With r²SCAN, harmonic, we obtain for Hf3B2Te (space group P6_3/mmc) a first phonon band gap edge ratio from r2SCAN (upper/lower, 1 when there is no gap) of 2.34, a vibrational zero-point energy at the r²SCAN level of 48.4 meV atom⁻¹ and a r2SCAN phonon entropy S_ph(298 K) of 165.6 J/(mol K).

Calculations on ordered In0.5GaAl0.5O3 (space group P2_1/m) with r²SCAN, harmonic yield a first phonon band gap edge ratio from r2SCAN (upper/lower, 1 when there is no gap) of 1, a vibrational zero-point energy at the r²SCAN level of 74.2 meV atom⁻¹ and a r2SCAN phonon entropy S_ph(298 K) of 84.5 J/(mol K).

With r²SCAN+rVV10, harmonic, we obtain for Ac4N3 (space group R-3m) a first phonon band gap edge ratio from r2SCAN (upper/lower, 1 when there is no gap) of 1.41, a vibrational zero-point energy at the r²SCAN level of 31.6 meV atom⁻¹ and a r2SCAN phonon entropy S_ph(298 K) of 253.4 J/(mol K).

Calculations on Y3InS2 (space group P6_3/mmc) (element: In, at: M) with r²SCAN, harmonic yield a first phonon band gap edge ratio from r2SCAN (upper/lower, 1 when there is no gap) of 1.06, a vibrational zero-point energy at the r²SCAN level of 31.7 meV atom⁻¹, a r2SCAN phonon entropy S_ph(298 K) of 210.0 J/(mol K), a softest M-point phonon frequency from the r2SCAN meta-GGA (imaginary given as negative) of 16 cm⁻¹, a mean vibration frequency of indium atoms with the r²SCAN meta-GGA of 81 cm⁻¹ and a r²SCAN average force constant of indium of 60 N/m.